InBr2Cl [P1]
functional: r2SCAN+rVV10
cell volume V (Z = 2): 235.6 Å³